DFT results

Calculations on LiZn₂O₂F (space group Cmc2₁, no. 36) with r2SCAN yield a total spin moment of 0.00 μB/formula unit.
Calculations on AgHgBr3 (space group Cc) with r2SCAN yield a net magnetic moment of 0.00 μB/formula unit.